Calculated properties

r2SCAN predicts that Rb2PtUO6 (space group Fm-3m) has a unit-cell volume (40 atoms) of 560.4 Å³.

r2SCAN predicts that SnSi3C4 (space group P-43m) has a unit-cell volume of 92.70 Å³ and a number of formula units Z of 1.